Calculated properties

YCu2O4 (space group C2/c), at 600 K by r2SCAN => frequency below which heat is carried in 100 nm grains (50%) 96 cm-1, frequency below which heat is carried in 100 nm grains (90%) 215 cm-1
TlBSe3 (space group No. 9) by r2SCAN (remark: signs depend on the cell's orientation) => Pockels coefficient (r42) -0.93 pm/V, Pockels coefficient (r23) 0.74 pm/V, Pockels coefficient (r53) -0.23 pm/V, Pockels coefficient (r21) -0.22 pm/V
CaC2 (space group I4/mmm) by B3LYP => calculated band gap 3.4 eV
BaScMgBi2 (space group No. 119) by r²SCAN+rVV10 => electrons per atom (filled shells, Ba 5p) 6.0, band centre from the Fermi level (filled shells, Ba 5p) -14.83 eV, electrons per atom (filled shells, Sc 3d) 1.9, band centre from the Fermi level (filled shells, Sc 3d) -1.99 eV, electrons per atom (filled shells, Bi 6s) 1.8, band centre from the Fermi level (filled shells, Bi 6s) -11.43 eV
NaSrHfNbO6 (space group No. 216), biaxially strained by +1% in the (001) plane by r2SCAN => volume 13 Å³/atom
As8Te9 (space group No. 166), electrons as charge carriers by HSE06+SOC => Seebeck coefficient at 900 K (doping 1e+18 per cm³) -42 μV/K, Seebeck coefficient at 900 K (doping 1e+19 per cm³) -50 μV/K, Seebeck coefficient at 900 K (doping 1e+20 per cm³) -103 μV/K
Cs2PuBr2Cl4 (space group No. 139) by r²SCAN+U => energy above hull 3 meV/atom, density 4.20 g/cm³
C2H2N6O4 (space group P21/c), at 6 GPa by r²SCAN+rVV10 (remark: doubtful) => hole mass (harmonic mean over directions) 4.979 m_e